Simulation summary

Within MACE-MPA-0 (machine-learned potential), Cu6IrRh [P-6m2] is found to have a volume of the conventional unit cell (8 atoms) of 101.2 Å³ and a volume per atom of 12.65 Å³.

Within PBE, AlGa5N6 [P31m] is found to have a volume of the conventional unit cell (12 atoms) of 138.8 Å³.

Within optB86b-vdW, PbSe3 [P2_1/m] is found to have a volume of the conventional unit cell of 233.3 Å³ and a number of atoms in the cell of 8.

Within r²SCAN, F2IK [R-3m] is found to have a volume of the conventional unit cell (hexagonal axes) of 309.7 Å³ and a number of atoms in the cell of 12.